Computed values

formula; symmetry; case; functional; remark; result
ramsdellite TiO2; Pnma; +2.4% biaxial strain in the (100) plane; r²SCAN; -; "energy difference ΔE with respect to the unstrained lattice 9.567 meV per atom; avg. in-plane stress (+ = tension) 5.416 GPa"
TiCu4; I4/m; +4.5% biaxial strain in the (001) plane; PET-OMat-S (machine-learned potential); -; "energy difference ΔE with respect to the unstrained lattice 11.13 meV per atom; avg. in-plane stress (+ = tension) 2.572 GPa"
TiAl3-type VPt₃; -; (100)-plane biaxial strain: +1%; MEAM (force field); -; "energy difference ΔE with respect to the unstrained lattice 2.934 meV per atom; avg. in-plane stress (+ = tension) 3.183 GPa"
rhombohedral KCuCl₂; #166; biaxially strained by +2% in the (0001) plane, cell otherwise fixed; GGA-PBEsol; -; "energy difference ΔE with respect to the unstrained lattice 1.151 meV per atom; avg. in-plane stress (+ = tension) 0.347 GPa"
AgAlS2; P3m1; -2.4% biaxial strain in the (11-20) plane, other dimensions held; SOGGA; -; "energy difference ΔE with respect to the unstrained lattice 16.00 meV per atom; avg. in-plane stress (+ = tension) -6.294 GPa"
rhombohedral Mg₃Zn₄O₇; #160; (0001)-plane biaxial strain: +3%; GGA-PBEsol; -; "energy difference ΔE with respect to the unstrained lattice 16.16 meV per atom; avg. in-plane stress (+ = tension) 7.113 GPa"
rhombohedral CaSbO₃; #148; applied [112̄0]–[0001] shear of +3%; vdW-DF2; -; "energy difference ΔE with respect to the unstrained lattice 1.879 meV per atom; shear stress component 1.292 GPa"
rhombohedral SiCl₃; #148; (0001)-plane biaxial strain: -0.8%; optB88-vdW; -; "energy difference ΔE with respect to the unstrained lattice 0.398 meV per atom; avg. in-plane stress (+ = tension) -0.314 GPa"
tetragonal Ta₄VWMn₂; #123; (001)-plane biaxial strain: +3%; r²SCAN; doubtful; energy difference ΔE with respect to the unstrained lattice 35.26 meV per atom
monoclinic Ca₂ZnSb₂; #12; (010)-plane biaxial strain: +1%; r²SCAN; -; "energy difference ΔE with respect to the unstrained lattice 1.378 meV per atom; avg. in-plane stress (+ = tension) 0.831 GPa"
GeSb4Se7; P-3m1; +4.5% shear strain between [1-100] and [0001]; LDA; -; "energy difference ΔE with respect to the unstrained lattice 6.812 meV per atom; shear stress component 2.008 GPa"
trigonal ordered Zn₀.₅Hg₀.₅Te; #156; (112̄0)-plane biaxial strain: +3%; r2SCAN+SOC; -; "energy difference ΔE with respect to the unstrained lattice 13.33 meV per atom; avg. in-plane stress (+ = tension) 2.217 GPa"
triclinic C₇H₆ClNO₄S; #2; -1.5% [001] uniaxial strain; PET-OMat-S+D3(BJ) (machine-learned potential); -; "energy difference ΔE with respect to the unstrained lattice 0.027 meV per atom; uniaxial stress (+ tensile, − compressive) -0.174 GPa"
tetragonal Cu₂HgTiS₄; #121; +1.5% [100] uniaxial strain; SevenNet-l3i5 (machine-learned potential); -; "energy difference ΔE with respect to the unstrained lattice 0.371 meV per atom; uniaxial stress (+ tensile, − compressive) 0.395 GPa"
orthorhombic Sb₂O₅; #43; biaxially strained by +2% in the (001) plane, cell otherwise fixed; GGA-PBEsol; -; "energy difference ΔE with respect to the unstrained lattice 5.861 meV per atom; avg. in-plane stress (+ = tension) 3.225 GPa"
orthorhombic ordered Hg₀.₈Cd₀.₂Se₀.₄Te₀.₆; #44; (010)-plane biaxial strain: -1%; r²SCAN; -; "energy difference ΔE with respect to the unstrained lattice 1.399 meV per atom; avg. in-plane stress (+ = tension) -0.682 GPa"
tetragonal BaVNiP₂; #119; (001)-plane biaxial strain: -1%; GGA-PBEsol; -; "energy difference ΔE with respect to the unstrained lattice 2.005 meV per atom; avg. in-plane stress (+ = tension) -1.593 GPa"
ε-InSe; -; +2.4% [0001] uniaxial strain, lateral dimensions fixed; r2SCAN+D3(BJ); -; "energy difference ΔE with respect to the unstrained lattice 1.396 meV per atom; uniaxial stress (+ tensile, − compressive) 0.588 GPa"
trigonal ordered Hg₀.₂₅Zn₀.₇₅Se₀.₅Te₀.₅; #156; +3% [112̄0] uniaxial strain, lateral dimensions fixed; N12; -; "energy difference ΔE with respect to the unstrained lattice 4.627 meV per atom; uniaxial stress (+ tensile, − compressive) 2.039 GPa"
trigonal GaSiO₃; #162; applied [0001]–[112̄0] shear of +0.75%; BEEF-vdW; -; "energy difference ΔE with respect to the unstrained lattice 0.099 meV per atom; shear stress component 0.341 GPa"
alpha-cristobalite GeO2; P41212; +1.5% uniaxial strain along [100]; GGA-PBEsol; -; "energy difference ΔE with respect to the unstrained lattice 0.414 meV per atom; uniaxial stress (+ tensile, − compressive) 0.596 GPa"
monoclinic ordered Mg₀.₅Cd₀.₂₅Zn₀.₂₅Se; #8; (001)-plane biaxial strain: +1.6%; GGA-PBEsol; -; "energy difference ΔE with respect to the unstrained lattice 2.635 meV per atom; avg. in-plane stress (+ = tension) 1.018 GPa"
cubic Fe₆PtPd; #225; +1.5% [001] uniaxial strain, lateral dimensions fixed; GGA-PBEsol; -; "energy difference ΔE with respect to the unstrained lattice 1.821 meV per atom; uniaxial stress (+ tensile, − compressive) 3.433 GPa"
cubic Y₂C₃; #220; +2.4% [001] uniaxial strain; PET-OMat-S (machine-learned potential); -; "energy difference ΔE with respect to the unstrained lattice 4.964 meV per atom; uniaxial stress (+ tensile, − compressive) 4.627 GPa"